Ga₂STe₂ (space group Cc) by GAM → mh* (harmonic average over directions) 0.472 mₑ
SeSn (space group P2₁/m), -2% uniaxial strain along [100] by r2SCAN+rVV10 → mh* (harmonic average over directions) 0.118 mₑ, strain energy per atom 0.531 meV per atom, uniaxial stress σ (positive in tension) -0.320 GPa [experiment: unstrained SeSn (orthorhombic, distorted NaCl, Pnma): hole mass 0.15 m_e]
Li2PbCrO4 (space group I-42m) by DFT-r2SCAN → mh* (harmonic average over directions) 0.422 mₑ, largest local magnetic moment (spin contribution) 1.617 μ_B
BrGaO₄Sb₂ (space group P4/mmm) by TASK → mh* (harmonic average over directions) 0.699 mₑ, median of the energy distribution of optical transitions 7.027 eV
CdI₆InRb (space group P312) by r2SCAN+D3(BJ)-ATM → mh* (harmonic average over directions) 1.218 mₑ
AuCrO₂ (space group Cmcm) by PBEsol+U → mh* (harmonic average over directions) 0.524 mₑ, largest local magnetic moment (spin contribution) 2.980 μ_B
Bi₂LuO₈Y (space group P1̄), 2 + 2 superlattice by DFT-PBEsol → mh* (harmonic average over directions) 2.688 mₑ, GH 57.81 GPa, Hill-averaged Young's modulus 152.4 GPa, Poisson's ratio (Voigt–Reuss–Hill average) 0.318, aggregate compressional wave velocity VP 4.981 km/s, shear sound speed (polycrystalline) 2.573 km/s
BrClFH₃Sn (space group Pnma) by r2SCAN+rVV10 → mh* (harmonic average over directions) 2.892 mₑ
AgCaClTe (space group R3̄m) by rVV10 → mh* (harmonic average over directions) 0.513 mₑ, GH 14.54 GPa, Hill-averaged Young's modulus 39.30 GPa, elastic constant C11 62.59 GPa, elastic constant C12 35.95 GPa
C₁₂O₁₂Ru₄S₄ (space group I4̄3m), at 1.5 GPa by optB88-vdW (remark: doubtful) → mh* (harmonic average over directions) 4.941 mₑ
AlAsGa₂S₃ (space group Cm) by DFT-PBEsol → mh* (harmonic average over directions) 0.506 mₑ, GH 25.00 GPa, Hill-averaged Young's modulus 62.36 GPa, largest normal-mode wavenumber at the simulation cell's Brillouin-zone center 495.0 cm-1, Poisson's ratio (Voigt–Reuss–Hill average) 0.247, aggregate compressional wave velocity VP 4.543 km/s
GaBP2 (space group P3m1) by WC → mh* (harmonic average over directions) 0.323 mₑ
ordered Si₀.₅Ge₀.₅O₂ (space group I4̄), 3 + 3 superlattice by DFT-PBEsol (remark: doubtful) → mh* (harmonic average over directions) 5.402 mₑ
Ca2ZrO4 (space group I4/mmm) by MGGAC → mh* (harmonic average over directions) 1.445 mₑ
Na₂Se₄SiZn (space group I4̄), at 6 GPa by AM05 → mh* (harmonic average over directions) 0.451 mₑ
MgPbHg2Te4 (space group I-42m) by DFT-PBEsol (remark: doubtful: the gap is so narrow that the bands may be inverted) → mh* (harmonic average over directions) 0.538 mₑ
Al₂Mg₂Se₃Te₂ (space group P3̄m1), free-standing 2D crystal, 2 layers by GAM → mh* (harmonic average over directions) 0.542 mₑ
C₂H₆Hg (space group P2₁/c), at 0.5 GPa by rVV10 (remark: doubtful) → mh* (harmonic average over directions) 1.885 mₑ
SnSiS4 (space group I-4) by DFT-r2SCAN → mh* (harmonic average over directions) 0.903 mₑ, GH 13.89 GPa, Hill-averaged Young's modulus 34.35 GPa, elastic constant C11 39.91 GPa, elastic constant C12 0.73 GPa
CaILiTe (space group R3m) by DFT-PBEsol (remark: doubtful: two programs disagree under PBEsol) → mh* (harmonic average over directions) 4.276 mₑ
CaF₂ (space group Fm3̄m), +1.5% biaxial strain in the (110) plane by DFT-r2SCAN → mh* (harmonic average over directions) 1.997 mₑ, strain energy per atom 2.806 meV per atom, direction-averaged in-plane stress σip (positive for tension) 2.190 GPa
FHOTh (space group R3̄m) by r2SCAN+D3(BJ) → mh* (harmonic average over directions) 1.221 mₑ
RhC₆N₆H₃ (space group P3̄1m), +2.4% biaxial strain in the (0001) plane, other dimensions held by DFT-PBEsol → mh* (harmonic average over directions) 3.316 mₑ, strain energy per atom 4.605 meV per atom, direction-averaged in-plane stress σip (positive for tension) 2.489 GPa
CsLiO₄S (space group F4̄3m) by AM05 (remark: doubtful) → mh* (harmonic average over directions) 2.969 mₑ
Si3Ge4 (space group C2/m), at 4 GPa by SCAN → mh* (harmonic average over directions) 0.161 mₑ
Ba₂BrClH₂O₂ (space group P3m1) by DFT-r2SCAN (remark: doubtful) → mh* (harmonic average over directions) 4.220 mₑ
C₂O₃Sb (space group C2/m) by r2SCAN+D4 → mh* (harmonic average over directions) 0.734 mₑ
Ag₂Cl₄Mn (space group I4̄) by DFT-PBEsol → mh* (harmonic average over directions) 1.153 mₑ, largest local magnetic moment (spin contribution) 4.211 μ_B
AcK₂LaTe₄ (space group P2/m) by r2SCAN+D3(BJ) → mh* (harmonic average over directions) 0.507 mₑ
AsAuCs₅P (space group R3m) by DFT-PBEsol → mh* (harmonic average over directions) 0.620 mₑ, GH 6.91 GPa, Hill-averaged Young's modulus 18.36 GPa, largest normal-mode wavenumber at the simulation cell's Brillouin-zone center 294.6 cm-1, excess enthalpy over a mechanical mixture of R3̄m Cs₅AuAs₂ and R3̄m Cs₅AuP₂ -0.475 meV per atom, Poisson's ratio (Voigt–Reuss–Hill average) 0.329
AlAsO₄ (space group C222₁), -2% biaxial strain in the (001) plane by GLLB-SC → mh* (harmonic average over directions) 3.009 mₑ
Mg2TaN3 (space group C2/m) by AM05 → mh* (harmonic average over directions) 0.501 mₑ